[r2SCAN] Mg2In [P-62m]: average QTAIM atomic volume of Mg = 9.0 Å^3, average QTAIM atomic volume of In = 50.0 Å^3
[r2SCAN] Al2IrSr [No. 160]: average QTAIM atomic volume of Sr = 21.9 Å^3, average QTAIM atomic volume of Ir = 45.5 Å^3, average QTAIM atomic volume of Al = 12.8 Å^3
[r2SCAN] BaMg11 [I41/amd]: average QTAIM atomic volume of Ba = 32.7 Å^3, average QTAIM atomic volume of Mg = 25.0 Å^3
[r2SCAN] Ga2MgBa6 [No. 71]: average QTAIM atomic volume of Ba = 43.1 Å^3, average QTAIM atomic volume of Mg = 67.3 Å^3, average QTAIM atomic volume of Ga = 45.9 Å^3
[r2SCAN] fluorite europous fluoride: average QTAIM atomic volume of Eu = 18.3 Å^3, average QTAIM atomic volume of F = 15.3 Å^3
[r2SCAN] TiTe [Pnma]: average QTAIM atomic volume of Ti = 12.6 Å^3, average QTAIM atomic volume of Te = 32.3 Å^3
[r2SCAN] GaAuMgSc [No. 216]: average QTAIM atomic volume of Sc = 11.4 Å^3, average QTAIM atomic volume of Mg = 5.9 Å^3, average QTAIM atomic volume of Au = 30.8 Å^3, average QTAIM atomic volume of Ga = 24.8 Å^3
[r2SCAN] Ti5Mg [No. 8]: average QTAIM atomic volume of Mg = 6.8 Å^3, average QTAIM atomic volume of Ti = 20.3 Å^3
[r2SCAN] HgAgPO4 [No. 43]: average QTAIM atomic volume of Ag = 18.9 Å^3, average QTAIM atomic volume of Hg = 18.9 Å^3, average QTAIM atomic volume of P = 2.9 Å^3, average QTAIM atomic volume of O = 13.8 Å^3
[r2SCAN] In3Zr3Hf2 [No. 71]: average QTAIM atomic volume of Hf = 20.6 Å^3, average QTAIM atomic volume of Zr = 18.7 Å^3, average QTAIM atomic volume of In = 26.3 Å^3
[r2SCAN] Ba2Au5Ga3 [Ibam]: average QTAIM atomic volume of Ba = 25.4 Å^3, average QTAIM atomic volume of Au = 26.4 Å^3, average QTAIM atomic volume of Ga = 16.6 Å^3
[r²SCAN+rVV10] PHF2 [No. 19]: average QTAIM atomic volume of P = 12.3 Å^3, average QTAIM atomic volume of H = 8.3 Å^3, average QTAIM atomic volume of F = 14.4 Å^3
[r2SCAN] Co5IrGa6 [Cmmm]: average QTAIM atomic volume of Co = 11.9 Å^3, average QTAIM atomic volume of Ir = 18.4 Å^3, average QTAIM atomic volume of Ga = 11.2 Å^3
[r²SCAN+rVV10] hafnium tungstate [No. 164]: average QTAIM atomic volume of Hf = 10.0 Å^3, average QTAIM atomic volume of W = 11.4 Å^3, average QTAIM atomic volume of O = 17.0 Å^3
[r²SCAN+rVV10] C6H8N4O6S2 [C2/c]: average QTAIM atomic volume of C = 9.8 Å^3, average QTAIM atomic volume of H = 3.6 Å^3, average QTAIM atomic volume of O = 16.9 Å^3, average QTAIM atomic volume of N = 12.0 Å^3, average QTAIM atomic volume of S = 5.4 Å^3
[r²SCAN+rVV10] KOs2O8 [P-1]: average QTAIM atomic volume of K = 19.6 Å^3, average QTAIM atomic volume of Os = 11.7 Å^3, average QTAIM atomic volume of O = 16.0 Å^3
[r2SCAN] Au3La10As8O10 [No. 87]: average QTAIM atomic volume of La = 20.4 Å^3, average QTAIM atomic volume of Au = 26.3 Å^3, average QTAIM atomic volume of As = 27.5 Å^3, average QTAIM atomic volume of O = 15.4 Å^3
[r2SCAN] Zn4IrNi15 [No. 123]: average QTAIM atomic volume of Ni = 11.0 Å^3, average QTAIM atomic volume of Ir = 15.8 Å^3, average QTAIM atomic volume of Zn = 10.5 Å^3
[r2SCAN] Al2Pd3Eu [No. 191]: average QTAIM atomic volume of Eu = 20.0 Å^3, average QTAIM atomic volume of Pd = 23.9 Å^3, average QTAIM atomic volume of Al = 8.4 Å^3
[r2SCAN] TaSc5N6 [No. 12]: average QTAIM atomic volume of Sc = 8.7 Å^3, average QTAIM atomic volume of Ta = 10.6 Å^3, average QTAIM atomic volume of N = 13.2 Å^3
[r2SCAN] Ni2CeGe2 [No. 139]: average QTAIM atomic volume of Ce = 19.9 Å^3, average QTAIM atomic volume of Ni = 13.9 Å^3, average QTAIM atomic volume of Ge = 17.9 Å^3
[r2SCAN] InZn3Ca3 [No. 12]: average QTAIM atomic volume of Ca = 16.6 Å^3, average QTAIM atomic volume of Zn = 32.2 Å^3, average QTAIM atomic volume of In = 31.4 Å^3
[r2SCAN] EuGe2 [Cmmm]: average QTAIM atomic volume of Eu = 20.8 Å^3, average QTAIM atomic volume of Ge = 25.0 Å^3
[r2SCAN] BaPdCuSb2 [P4/nmm]: average QTAIM atomic volume of Ba = 26.1 Å^3, average QTAIM atomic volume of Pd = 22.3 Å^3, average QTAIM atomic volume of Cu = 16.9 Å^3, average QTAIM atomic volume of Sb = 27.8 Å^3
[r2SCAN] Al2Mn [No. 63]: average QTAIM atomic volume of Mn = 16.8 Å^3, average QTAIM atomic volume of Al = 12.8 Å^3
[r2SCAN] ScRuGa [P-62m]: average QTAIM atomic volume of Sc = 10.4 Å^3, average QTAIM atomic volume of Ru = 21.6 Å^3, average QTAIM atomic volume of Ga = 16.6 Å^3
[r²SCAN+rVV10] Rb6BrF5 [C2/m]: average QTAIM atomic volume of Rb = 26.7 Å^3, average QTAIM atomic volume of Br = 40.8 Å^3, average QTAIM atomic volume of F = 19.1 Å^3
[r2SCAN] Ag2Mg3F8 [C2/m]: average QTAIM atomic volume of Ag = 21.4 Å^3, average QTAIM atomic volume of Mg = 4.5 Å^3, average QTAIM atomic volume of F = 14.8 Å^3
[r²SCAN+rVV10] C17H22O5S [P1]: average QTAIM atomic volume of C = 8.6 Å^3, average QTAIM atomic volume of H = 6.2 Å^3, average QTAIM atomic volume of O = 15.7 Å^3, average QTAIM atomic volume of S = 27.4 Å^3
[r2SCAN] Y3Al [Immm]: average QTAIM atomic volume of Y = 23.1 Å^3, average QTAIM atomic volume of Al = 39.2 Å^3
[r2SCAN] Rh3HoB2 [No. 191]: average QTAIM atomic volume of Ho = 14.7 Å^3, average QTAIM atomic volume of Rh = 15.8 Å^3, average QTAIM atomic volume of B = 7.8 Å^3
[r2SCAN] Hf2ZrFe2Pd2As4 [Pm]: average QTAIM atomic volume of Hf = 13.9 Å^3, average QTAIM atomic volume of Zr = 13.8 Å^3, average QTAIM atomic volume of Fe = 12.7 Å^3, average QTAIM atomic volume of Pd = 18.5 Å^3, average QTAIM atomic volume of As = 21.7 Å^3